DFT results

Crystal, Symmetry, Case, Theory, Result
cubic carbon (C), Fd-3m, O-Sn pair (O_C–Sn_C), hybrid DFT (HSE06), E_bind (positive means attraction) for Fermi level at the valence band maximum 2.78 eV; E_bind (positive means attraction) for Fermi level in the middle of the gap 3.57 eV; E_bind (positive means attraction) for Fermi level at the conduction band minimum 5.06 eV; E_bind (positive means attraction) for neutral defects 3.57 eV
P4/nmm Ta2Se(001) on Pbca ZnSb(010), -, -, r2SCAN+rVV10, minimum interfacial distance 3.40 Å; interface dipole barrier -0.34 eV
LaScNiP2, P63mc, -, DFT (r2SCAN), Sc quadrupolar coupling magnitude 3.70 MHz; highest ν_NQR(Sc) 0.793 MHz; Ni-site Vzz 0.89 ×10²¹ V/m²; Ni-site field-gradient asymmetry parameter 0.00; Ni quadrupolar coupling magnitude 3.50 MHz; highest ν_NQR(Ni) 1.75 MHz
fibrous red elemental phosphorus, P-1, "Si at a substitutional site (Si_P), site 2i at 0.08 0.42 0.07", r2SCAN+rVV10 with HSE06 band edges, zero-phonon line energy E_ZPL for capture of a hole by the defect with charge -1 1.26 eV; relaxation energy for hole capture in charge state -1 0.28 eV; average phonon energy for hole capture in charge state -1 26 meV; classical barrier height Eb for nonradiative h⁺ capture at q = -1 0.86 eV; luminescence band maximum for radiative capture of a hole by the defect with charge -1 0.98 eV; emission linewidth at 300 K for hole capture by the -1 charge state 0.29 eV
tetragonal FeNi3, I4/mmm, -, DFT-PBEsol, ⟨vF⟩ 2.408 10⁵ m/s; spin polarisation of the electronic states near the Fermi level -66.76 %; Hill-averaged shear modulus GH 107.2 GPa; E_VRH 277.4 GPa; single-crystal elastic constant C11 309.3 GPa; single-crystal elastic constant C12 183.0 GPa
triclinic SrCuS2O8, P-1, -, DFT (r2SCAN), dE_g/dP -49.6 meV/GPa; calculated band gap volume deformation potential 2.74 eV; calculated change in the smallest direct energy gap per unit volumetric strain 2.73 eV; d ln M/d ln V 0.05; incompressibility K 55.3 GPa
La2ScRh4As3, P-4m2, -, DFT (r2SCAN), unscreened Drude plasma energy 2.12 eV; minimum Drude plasma frequency over polarization directions 1.79 eV; energy of the lowest plasmon mode 14.96 eV; solar absorptance of an opaque sample 52 %; daylight transmittance of a 10 nm film 28 %; energy width ΔE of the hyperbolic window 0.00 eV
K6SrCl8, Fm-3m, -, hybrid DFT (HSE06), calculated min. direct gap 6.69 eV; calculated electronic band gap Eg with SOC included 6.65 eV
monoclinic In2PbK2O6, C2/m, -, DFT (r2SCAN), volume per atom 16.1 Å3/atom
Ca2LaZn2Si2, R-3m, -, r2SCAN+rVV10, calcium 3d density of states at the Fermi energy per eV per calcium atom 0.64; lanthanum 5d density of states at the Fermi energy per eV per lanthanum atom 1.10; lanthanum 4f density of states at the Fermi energy per eV per lanthanum atom 0.071; zinc 3d density of states at the Fermi energy per eV per zinc atom 0.010; silicon 3p density of states at the Fermi energy per eV per silicon atom 0.12
LiAgInF5, C2/c, -, DFT (r2SCAN), Li-site Vzz 0.05 ×10²¹ V/m²; Li-site field-gradient asymmetry parameter 0.10; Li quadrupolar coupling magnitude 0.048 MHz; highest ν_NQR(Li) 0.024 MHz; Ag-site Vzz 9.50 ×10²¹ V/m²; Ag-site field-gradient asymmetry parameter 0.28
monoclinic CuSe2Cl, P21/c, -, r2SCAN+rVV10, elastic tensor component C44 9.7 GPa; elastic tensor component C55 8.0 GPa; elastic tensor component C66 26.2 GPa; elastic tensor component C15 -1.8 GPa; elastic tensor component C25 2.3 GPa; elastic tensor component C35 -1.0 GPa
monoclinic Sn4PdAs2, C2/m, -, r2SCAN+rVV10, ε1 at 633 nm 5.6; imaginary permittivity ε″ at 633 nm 24
orthorhombic Nb5Sr5O16, Pmn21, -, DFT (r2SCAN), number of electrons in occupied 4d states per Nb atom 2.7; barycentre of the filled part of the Nb 4d band referenced to the Fermi energy -6.21 eV; number of electrons in occupied 2p states per O atom 5.0; barycentre of the filled part of the O 2p band referenced to the Fermi energy -5.46 eV
BaInF6, P2/c, -, DFT (r2SCAN), energy offset ΔE to the next same-spin valence band 0.00 eV
Sc3Ga4TiO12, P-1, -, DFT (r2SCAN), magnetic moment per atom 0.00 μ_B/atom